crystal; space group; theory; remark; result
MnCr2NbO8; #65; r2SCAN+U; -; "elastic constant C11 492 GPa; elastic constant C12 15.7 GPa; elastic constant C13 145 GPa; elastic constant C22 436 GPa; elastic constant C23 160 GPa; elastic constant C33 478 GPa"
Zr4FeAl; #124; r²SCAN; -; "elastic constant C11 155 GPa; elastic constant C12 89.0 GPa; elastic constant C13 73.1 GPa; elastic constant C33 169 GPa; elastic constant C44 46.3 GPa; elastic constant C66 29.9 GPa"
BiFeOTe2; #1; r²SCAN; -; "elastic constant C24 -2.9 GPa; elastic constant C25 -2.5 GPa; elastic constant C26 -6.2 GPa; elastic constant C34 2.1 GPa; elastic constant C35 -4.3 GPa; elastic constant C36 -7.5 GPa"
Y6SbAs2S3; #12; r²SCAN; -; "elastic constant C44 83.3 GPa; elastic constant C55 45.5 GPa; elastic constant C66 43.3 GPa; elastic constant C15 18.0 GPa; elastic constant C25 -9.9 GPa; elastic constant C35 -7.9 GPa"
Ca2Fe(PO4)2·4H2O; #2; r2SCAN+U; -; "elastic constant C11 113 GPa; elastic constant C12 50.6 GPa; elastic constant C13 34.5 GPa; elastic constant C22 134 GPa; elastic constant C23 42.9 GPa; elastic constant C33 140 GPa"
C6H15ClN2O; #4; r2SCAN+rVV10; -; elastic constant C46 -0.6 GPa
AgAuSe4; #13; r²SCAN; -; "elastic constant C11 69.6 GPa; elastic constant C12 28.2 GPa; elastic constant C13 30.2 GPa; elastic constant C22 38.8 GPa; elastic constant C23 24.7 GPa; elastic constant C33 83.3 GPa"
ZnO; #186; r²SCAN; -; "elastic constant C11 210 GPa; elastic constant C12 134 GPa; elastic constant C13 108 GPa; elastic constant C33 234 GPa; elastic constant C44 36.0 GPa"
SrLa2S2F4; #139; r²SCAN; -; "elastic constant C11 158 GPa; elastic constant C12 55.8 GPa; elastic constant C13 64.8 GPa; elastic constant C33 138 GPa; elastic constant C44 48.7 GPa; elastic constant C66 50.4 GPa"
Ca2NiSn8; #123; r²SCAN; -; "elastic constant C11 79.5 GPa; elastic constant C12 47.7 GPa; elastic constant C13 40.9 GPa; elastic constant C33 84.2 GPa; elastic constant C44 16.6 GPa; elastic constant C66 32.2 GPa"
Pd7Sb; Fm-3m; r²SCAN; -; "elastic constant C11 194 GPa; elastic constant C12 166 GPa; elastic constant C44 60.9 GPa"
Y3NS3; #62; r²SCAN; -; "elastic constant C44 49.2 GPa; elastic constant C55 44.2 GPa; elastic constant C66 23.4 GPa"
Na2MgGeO4; #7; r²SCAN; -; "elastic constant C44 44.2 GPa; elastic constant C55 44.9 GPa; elastic constant C66 26.2 GPa; elastic constant C15 0.1 GPa; elastic constant C25 -1.0 GPa; elastic constant C35 0.2 GPa"
YZr4N4; I4/m; r²SCAN; -; "elastic constant C11 359 GPa; elastic constant C12 107 GPa; elastic constant C13 108 GPa; elastic constant C33 430 GPa; elastic constant C44 119 GPa; elastic constant C66 124 GPa"
C15H12BrNO; #4; r2SCAN+rVV10; -; "elastic constant C11 32.4 GPa; elastic constant C12 5.2 GPa; elastic constant C13 6.2 GPa; elastic constant C22 15.5 GPa; elastic constant C23 13.4 GPa; elastic constant C33 16.1 GPa"
BaCaTiO4; #11; r²SCAN; elastically unstable; "elastic constant C11 129 GPa; elastic constant C12 24.5 GPa; elastic constant C13 55.0 GPa; elastic constant C22 78.3 GPa; elastic constant C23 33.1 GPa; elastic constant C33 150 GPa"